DFT results

Compound & Space group & System & Functional & Remark & r2SCAN-based isotropic Migdal–Eliashberg critical temperature corrected for spin-orbit interaction where applicable [K] \\
\hline
Cs-Ag compound Cs$_{7}$Ag$_{3}$ & No. 164 & spin-orbit: if heavy & isotropic Eliashberg theory in r²SCAN & relaxed again to a volume 9% larger than its try's & 0.0 \\
Sc2Zn & I4/mmm & - & isotropic Eliashberg theory in r²SCAN & - & 0.4 \\
B1 VC & - & spin-orbit: if heavy & isotropic Eliashberg theory in r²SCAN & - & 18.1 \\
ZnTi$_{3}$C$_{2}$ MAX phase & - & - & isotropic Eliashberg theory in r²SCAN & - & 0.0 \\
Na-Cd compound Na$_{7}$Cd & No. 225 & - & isotropic Eliashberg theory in r²SCAN & - & 0.3 \\
niobium beryllium silicide (Nb$_{5}$BeSi$_{2}$) & No. 140 & spin-orbit: if heavy & isotropic Eliashberg theory in r²SCAN & - & 7.7 \\
In$_{2}$Ni$_{3}$S$_{2}$ shandite & - & - & isotropic Eliashberg theory in r²SCAN & - & 0.0 \\